First-principles data

Within SevenNet-0 (machine-learned potential), YRh3B2 (P6/mmm) is found to have a bulk modulus B of 205 GPa. CaFe2O4-type strontium yttrate was studied in r²SCAN+rVV10, where its bulk modulus B equals 123 GPa. Ca2MgTe3 (Immm) was studied in DFT (r2SCAN), where its bulk modulus B equals 43 GPa. Within DFT (r2SCAN), CdZn4S5 (cadmium zinc sulfide) (Imm2) is found to have a bulk modulus B of 74 GPa. Within r²SCAN+U, Ni7FeGe8Te8O48 (P-3) is found to have a bulk modulus B of 158 GPa. RbOsF6 (rubidium osmium fluoride) (R-3m) was studied in SevenNet-l3i5 (machine-learned potential), where its bulk modulus B equals 20 GPa. Ti2MnIr2CoAl2 (P-4m2) was studied in MACE-MPA-0 (machine-learned potential), where its bulk modulus B equals 187 GPa. Within DFT (PBEsol), TiTe (titanium(II) telluride) (P-6m2) is found to have a bulk modulus B of 101 GPa. rock-salt burnt lime was studied in SevenNet-0 (machine-learned potential), where its bulk modulus B equals 104 GPa. Experimentally, it has a bulk modulus of 112.5 GPa (rock salt, 298 K, adiabatic, from single-crystal elastic constants, ultrasonic pulse). SrTh3As4 (strontium thorium arsenide) (Pmmm) was studied in r²SCAN+rVV10, where its bulk modulus B equals 89 GPa. Within r²SCAN+rVV10, Hg3ZnTe4 (I-42m) is found to have a bulk modulus B of 45 GPa. Within DFT (r2SCAN), RuGe2 (C2/m) is found to have a bulk modulus B of 158 GPa. Y3ScAg2 intermetallic (P4/mmm) was studied in DFT (PBEsol), where its bulk modulus B equals 62 GPa. Bi2Ge3O9 (P63/m) was studied in DFT (r2SCAN), where its bulk modulus B equals 50 GPa. Within DFT (r2SCAN), LaTiSi3 (lanthanum titanium silicide) (P63/mmc) is found to have a bulk modulus B of 105 GPa. Within DFT (r2SCAN), Ca2AlSi (calcium aluminum silicide) (Amm2) is found to have a bulk modulus B of 47 GPa. Within r²SCAN+rVV10, orthorhombic SiP2 (Pbam) is found to have a bulk modulus B of 26 GPa. Measurements on SiP2 (phase not stated) find a bulk modulus of 128.4 GPa (298 K). Within HSE06+D3(BJ), Zr2TiS3H3Cl3 (Cm) is found to have a bulk modulus B of 56 GPa. Zr4C2NO (Cmmm) was studied in DFT (r2SCAN), where its bulk modulus B equals 234 GPa. AgP4N7 (Pmn21) was studied in DFT (r2SCAN), where its bulk modulus B equals 113 GPa. Within DFT (r2SCAN), CsKZn2As2 (cesium potassium zinc arsenide) (P-3m1) is found to have a bulk modulus B of 35 GPa. Within DFT (PBEsol), Sc2SbAsO6 (R3m) is found to have a bulk modulus B of 88 GPa. Within SevenNet-0 (machine-learned potential), rock-salt BaO (Fm-3m) is found to have a bulk modulus B of 69 GPa. In the lab, it shows a bulk modulus of 66.2 GPa (6-coordinated). CHCl3 (trichloromethane) (Pnma) was studied in r²SCAN+rVV10, where its bulk modulus B equals 10 GPa. Within DFT (r2SCAN), Nb5WMo4 (P4/mmm) is found to have a bulk modulus B of 231 GPa. Within DFT (PBEsol), fcc titanium is found to have a bulk modulus B of 117 GPa. When Ti (hcp, P63/mmc) is measured, the bulk modulus is 107.3 GPa (single crystal, 298 K, adiabatic). Zr4TiSnO12 (zirconium titanium tin oxide) (P21) was studied in DFT (r2SCAN), where its bulk modulus B equals 174 GPa. La2PdNiSb2 (P-6m2) was studied in PET-OMat-S (machine-learned potential), where its bulk modulus B equals 78 GPa. Within DFT (PBEsol), Cs2Na2SeIBr (I4mm) is found to have a bulk modulus B of 8 GPa. CaPbZn2O2S2 (P3m1) (on the lattice of SrPbZn2O2S2) was studied in rev-vdW-DF2, where its bulk modulus B equals 54 GPa. Within r²SCAN+rVV10, SrPdBi3 (Pmn21) is found to have a bulk modulus B of 57 GPa. Li2B4O7 (LB4) (I41cd) was studied in vdW-DF2, Reuss's bound, as under hydrostatic pressure, where its bulk modulus B equals 38 GPa.